At the r2SCAN level, tetragonal Be3ZnTe4 [I-42m] shows a crystal density of 5.21 g/cc and an atomization energy per atom of 3.22 eV atom⁻¹. At the r2SCAN level, triclinic CaPF7 [P-1] shows a shear modulus of elasticity of 17.4 GPa, a tensile modulus of 46.1 GPa, a Poisson's ratio ν of 0.33, a crystal density of 3.19 g/cc, a bulk modulus under hydrostatic loading of 41.3 GPa and a universal elastic anisotropy index of 6.2. According to r2SCAN, TiCo2Ga5 [I4/mmm] has a J_s of 0.076 T and a spin polarization of the density of states at the Fermi level of 22 %. According to LDA, rhombohedral Pb4S3Te [R3m] has an atomic volume of 31.5 A^3/atom. According to r2SCAN, tetragonal Mn3Nb3C [I4_1md] has an atomic volume of 14.3 A^3/atom. According to r2SCAN+rVV10, CsSmS2 [P63/mmc] (remark: 4f levels left out) has a calculated smallest direct band-gap energy E_g,dir of 2.93 eV. According to r2SCAN with HSE06 band edges, lithium-site nickel (Ni_{Li}) in monoclinic lithium orthoantimonate [P2/c] (2e site (0, 0.65, 0.25)) (remark: further charges may be stable) has a no-phonon line energy for electron trapping by the defect in charge state +2 of 3.83 eV, a lattice reorganization energy λ (e⁻ capture, initial q = +2) of 1.30 eV, a mean energy of the phonons coupled to electron capture by a center of charge +2 of 69 meV, a lower bound on the Huang–Rhys factor S for electron capture in charge state +2 of 18.8, a classical energy barrier to non-radiative electron capture by the defect in charge state +2 of 1.23 eV and an emission peak energy for radiative electron capture in charge state +2 of 2.53 eV. According to r2SCAN, monoclinic thallium oxalate [P2_1/c] has a conduction-band mass along the layers of 1.4 mₑ, a m*_DOS (electrons) of 2.7 mₑ, an effective density of states in the conduction band at 300 K of 1.1e+20 cm⁻³, a splitting between the lowest and second-lowest conduction bands of 0.33 eV, an effective mass of holes of 1.8 mₑ and an in-plane effective mass of holes of 2.2 mₑ. At the r2SCANh level, orthorhombic Ge5Si [Pbam] shows an atomic volume of 22.7 A^3/atom. At the r2SCAN level, glassy Co74Ge13Sc13 (remark: a learned potential made the glass) shows a volumetric mass density of 7.67 g/cc. At the OFR2 level, α-magnesium metal shows a unit cell dimension a of 3.142 Å and a c of 5.150 Å. In experiments on Mg (P63/mmc), a = 3.21, c = 5.21 Å (hcp, 298 K). At the r2SCAN level, tetragonal Fe2NdSi2 [I4/mmm] shows a mean Bader effective charge Q_B of Nd of 1.49 e, a mean Bader effective charge Q_B of Fe of 0.08 e and a mean Bader effective charge Q_B of Si of -0.82 e. According to r2SCAN+U and HSE06, Ba4FeTi2O10 [Cmce] has a strongest IR peak position of 277 cm^-1, an integrated molar absorption coefficient of the strongest IR band of 3007 km/mol, a combined IR intensity of all vibrational modes of 17742 km/mol and a highest LO frequency of the IR-active modes of 803 cm^-1. At the r2SCAN shifted to the HSE06 gap level, monoclinic NaInCr2O8·2H2O [C2/m] shows a n(589 nm) for E ⊥ bc of 1.97, a n_b(589 nm) of 1.98 and a refractive index for 589 nm light polarised parallel to the c-axis of 2.08. At the r2SCAN level, a (001)-oriented tetragonal RhLaGe surface [P4/nmm] shows a specific surface energy of 0.42 J/m². According to r2SCAN, tetragonal Al2Os2LaB [P4/mmm] has an interband ε_2 averaged over 800–2500 nm of 28. At the r2SCAN+rVV10 shifted to the HSE06 gap level, cubic IrAgCs2Cl6 [Fm-3m] shows a static refractive index n(0) of 2.02, a high-frequency dielectric constant of 4.09, an index of refraction n for 589 nm light of 2.10, a photon energy hν at the 1 per micron onset of direct absorption of 3.86 eV, a calculated blueshift of the absorption onset from the bandgap of 1.68 eV and a photon energy hν at the 10 per micron onset of direct absorption of 4.11 eV. According to r2SCAN, hexagonal Sn3RuY3Ge2 [P-62m] (uniaxial [1-100] strain of +1.5%, laterally clamped) has a calculated band gap E_g of 0.00 eV. At the HSE06 + SOC level, monoclinic GaBa2GeN [P2_1/m] shows a 300 K undoped thermopower along the axis of third-highest σ of -523 μV/K, a 600 K undoped thermopower along the axis of third-highest σ of -364 μV/K and a 900 K undoped thermopower along the axis of third-highest σ of -305 μV/K. According to r2SCAN+rVV10 with HSE06 band edges, F-43m CdS(110) on Pnnm OsSb2(010) has a valence band offset ΔE_v (positive if lower in the substrate) of -1.11 eV and a conduction band offset ΔE_c (positive if lower in the substrate) of 0.116 eV. At the r2SCAN+rVV10 level, rhombohedral As4Te3 [R-3m] shows a shear modulus of elasticity of 22.5 GPa, a tensile modulus of 56.9 GPa, a crystal density of 6.22 g/cc, a bulk modulus under hydrostatic loading of 34.8 GPa and a universal elastic anisotropy index of 2.2. According to r2SCAN with HSE06's shift, Bi2O3-Nb2O5 glass (41 mol% Nb2O5, balance Bi2O3) (remark: a learned potential made the glass) has a calculated optical band gap (Tauc) of 3.833 eV and a real part of the refractive index at 633 nm of 2.259. At the r2SCAN+rVV10 level, monoclinic molybdenum oxide tetrafluoride [P2_1/c] shows an energy spacing of the two uppermost valence bands of 0.00 eV. According to DD-RSH-CAM+SOC, tetragonal CdRb2F2Cl2 [I4/mmm] (under 4.5 GPa) has a calculated minimum direct energy gap of 8.191 eV.